Simulation summary

r2SCAN+rVV10 gives AgAsSe2 (R-3) a hole effective mass in the ab plane of 1.5 mₑ and a m_h* (∥ c) of 1.4 mₑ. DFT (r2SCAN) gives Na6BaO4 (P42/nmc) a hole effective mass in the ab plane of 3.6 mₑ and a m_h* (∥ c) of 12 mₑ. r2SCAN+rVV10 gives defect chalcopyrite HgIn2Te4 (I-4) a hole effective mass in the ab plane of 0.43 mₑ and a m_h* (∥ c) of 0.54 mₑ. r2SCAN+rVV10 predicts that AgFO2Te (P21/m) has a hole effective mass along b of 2.5 mₑ and a m_h* (∥ a) of 4.7 mₑ. DFT (r2SCAN) predicts that K3Mo4O13F·3H2O (P-1) has a hole effective mass m_h* at 18° from [001] of 31 mₑ and a hole mass 20° off the a-axis of 49 mₑ. DFT (r2SCAN) gives BaMgPF (P4/nmm) a hole effective mass in the ab plane of 0.63 mₑ. r2SCAN+rVV10 gives C11H14BrKN4O2Pt (C2/m) a hole effective mass m_h* at 3° from [001] of 3.7 mₑ and a hole effective mass at 3° from the a* axis of 14 mₑ. r2SCAN+rVV10 predicts that KNa3Au2Sb2 (potassium sodium gold antimonide) (Pm) has a hole effective mass at 13° from the a* axis of 1.9 mₑ and a m_h* perpendicular to that direction of 0.61 mₑ. r2SCAN+U gives RaFeTeO6 (P312) a hole effective mass in the ab plane of 4.8 mₑ and a m_h* (∥ c) of 4.0 mₑ.